Computed values

Within r2SCAN, monoclinic K₂Cu₄S₃ (space group C2/m) is found to have a D_calc of 4.21 g/cm^3, a decomposition energy (negative if stable) of 36 meV/atom and a crystal binding energy relative to isolated atoms of 3.57 eV/atom.